Calculated properties

1. a-ZrO1.71N0.19–3C-SiC interface: r²SCAN with hybrid band edges (remark: a learned potential made the glass; this method failed its lab check) conduction-edge offset (ZrO1.71N0.19 relative to 3C-SiC) 1.655 eV, valence-edge offset (barrier for holes) 0.86 eV
2. TaSi2 on CdTe(001): r²SCAN with HSE06 band edges (remark: this method failed a lab check: a barrier's change between two contacts on one III–V crystal; this method failed a lab check: a barrier's change between two nitrides or other such compounds on Si or Ge) n-type Schottky barrier height 0.54 eV, p-type Schottky barrier height 0.70 eV
3. Pb(111) on a Nb2O5(110) substrate: r²SCAN+rVV10 with HSE06 band edges n-type Schottky barrier height 0.85 eV
4. film of Al(100) (Fm-3m) on Ag2BaSnSe4(010) (I222): r²SCAN+rVV10 with HSE06 band edges (remark: this method failed a lab check: a barrier's change between two metals on one substrate) n-type Schottky barrier height 0.824 eV, p-type Schottky barrier height 0.0484 eV
5. a-Ba0.8Be0.2O–GaN interface: r²SCAN with hybrid band edges (remark: a learned potential made the glass; this method failed a lab check: barrier for electrons) conduction-edge offset (Ba0.8Be0.2O relative to GaN) 0.985 eV
6. Mo(110) on a Sr-terminated SrHfO3(101) substrate: r²SCAN+rVV10 with HSE06 band edges n-type Schottky barrier height 1.85 eV
7. film of TaIr3(111) (Pm-3m) on MoS2(0001) (R3m): r²SCAN+rVV10 with HSE06 band edges (remark: this method failed a lab check: a barrier's change between two metals on one substrate) n-type Schottky barrier height 0.481 eV, p-type Schottky barrier height 0.930 eV
8. P63/mmc Mg(10-11) on Pca21 HfO2(110): r²SCAN+rVV10 with HSE06 band edges (remark: this method failed a lab check: a barrier's change between two metals on one substrate) n-type Schottky barrier height 1.62 eV, p-type Schottky barrier height 4.42 eV
9. Cr(110) on TiO2(101) (anatase structure): r²SCAN+rVV10 with HSE06 band edges n-type Schottky barrier height 0.08 eV
10. Ti on In2AsP(110): r²SCAN with HSE06 band edges (remark: this method failed a lab check: a barrier's change between two contacts on one III–V crystal; this method failed a lab check: a barrier's change between two nitrides or other such compounds on Si or Ge) n-type Schottky barrier height -0.01 eV, p-type Schottky barrier height 0.76 eV
11. Os(0001) on a ZrO2-terminated BaZrO3(001) substrate: r²SCAN+rVV10 with HSE06 band edges n-type Schottky barrier height 2.05 eV
12. film of TaIr3(100) (Pm-3m) on Ba2ZrO4(001) (I4/mmm): r²SCAN+rVV10 with HSE06 band edges (remark: this method failed a lab check: a barrier's change between two metals on one substrate) n-type Schottky barrier height 0.26 eV, p-type Schottky barrier height 4.35 eV
13. VSi2/Si(001), with segregated Sr: r²SCAN with HSE06 band edges (remark: this method failed its lab check) n-type Schottky barrier height 0.39 eV, p-type Schottky barrier height 0.73 eV
14. YB12/c-BN(001): r²SCAN with HSE06 band edges (remark: this method failed its lab check) n-type Schottky barrier height 3.37 eV, p-type Schottky barrier height 2.41 eV
15. film of FeNi3(100) (Pm-3m) on ZrGeO4(001) (I41/a): r²SCAN+rVV10 with HSE06 band edges (remark: this method failed a lab check: a barrier's change between two metals on one substrate) n-type Schottky barrier height 1.32 eV, p-type Schottky barrier height 4.50 eV
16. film of Re(10-10) (P63/mmc) on B6O(10-11) (R-3m): r²SCAN+rVV10 with HSE06 band edges (remark: this method failed a lab check: a barrier's change between two metals on one substrate) n-type Schottky barrier height 0.833 eV, p-type Schottky barrier height 1.97 eV
17. P-6m2 NbN(10-10) on I-4 Cu2ZnSnSe4(100): r²SCAN+rVV10 with HSE06 band edges (remark: this method failed a lab check: a barrier's change between two metals on one substrate) n-type Schottky barrier height 0.07 eV, p-type Schottky barrier height 0.69 eV
18. Co2B/4H-SiC(0001): r²SCAN with HSE06 band edges (remark: this method failed its lab check) n-type Schottky barrier height 1.33 eV, p-type Schottky barrier height 1.80 eV
19. P63/mmc Ti2GaN(10-10) on R-3m KLaS2(10-14): r²SCAN+rVV10 with HSE06 band edges (remark: this method failed a lab check: a barrier's change between two metals on one substrate) n-type Schottky barrier height 0.597 eV, p-type Schottky barrier height 2.85 eV
20. monolayer MoSi2N4 in contact with Ta(111): r²SCAN+rVV10 with HSE06 band edges (remark: this method failed a lab check: a barrier's change between two contacts, against spectra) n-type Schottky barrier height -0.049 eV, p-type Schottky barrier height 2.426 eV
21. P_Si at the NiSi2(110)/Si(110) interface, 1.59×10¹⁴ cm⁻²: r2SCAN (remark: a nearly equal site gives another shift; an idealized interface; this method failed its lab check) n-type Schottky barrier height 0.06 eV, Schottky barrier height to p-type material, φBp 0.72 eV
22. film of TaB(010) (Cmcm) on Ta2O5(111) (C2/c): r²SCAN+rVV10 with HSE06 band edges (remark: this method failed a lab check: a barrier's change between two metals on one substrate) n-type Schottky barrier height 0.72 eV, p-type Schottky barrier height 3.96 eV
23. Rh/SiGe(001): r²SCAN with HSE06 band edges n-type Schottky barrier height 0.74 eV, p-type Schottky barrier height 0.29 eV
24. P63/mmc AuSn(10-10) on R-3c AlF3(11-20): r²SCAN+rVV10 with HSE06 band edges (remark: this method failed a lab check: a barrier's change between two metals on one substrate) n-type Schottky barrier height 1.50 eV, p-type Schottky barrier height 9.25 eV
25. film of Al(110) (Fm-3m) on CdSiAs2(110) (I-42d), lattice match 2: r²SCAN+rVV10 with HSE06 band edges (remark: this method failed a lab check: a barrier's change between two metals on one substrate) n-type Schottky barrier height 0.670 eV, p-type Schottky barrier height 0.784 eV
26. Zr5Si3/ZnO(0001): r²SCAN with HSE06 band edges (remark: this method failed its lab check) n-type Schottky barrier height -1.02 eV, p-type Schottky barrier height 3.52 eV
27. film of In(101) (I4/mmm) on CaSnF6(01-12) (R-3): r²SCAN+rVV10 with HSE06 band edges (remark: this method failed a lab check: a barrier's change between two metals on one substrate) n-type Schottky barrier height 0.42 eV, p-type Schottky barrier height 7.55 eV
28. P-421c Pd4S(110) on C2/c SrGeO3(11-1): r²SCAN+rVV10 with HSE06 band edges (remark: this method failed a lab check: a barrier's change between two metals on one substrate) n-type Schottky barrier height 1.52 eV, p-type Schottky barrier height 3.75 eV
29. film of CuAl(10-1) (C2/m) on Y2SiO5(11-1) (C2/c): r²SCAN+rVV10 with HSE06 band edges (remark: this method failed a lab check: a barrier's change between two metals on one substrate) n-type Schottky barrier height 1.49 eV, p-type Schottky barrier height 5.07 eV
30. Ti2N/GaN(0001): r²SCAN with HSE06 band edges (remark: this method failed its lab check) n-type Schottky barrier height 1.17 eV, p-type Schottky barrier height 1.98 eV
31. Al/SiGe(001): r²SCAN with HSE06 band edges n-type Schottky barrier height 0.73 eV, p-type Schottky barrier height 0.31 eV
32. Pd3Sn/diamond(001): r²SCAN with HSE06 band edges (remark: this method failed its lab check) n-type Schottky barrier height 4.25 eV, p-type Schottky barrier height 1.04 eV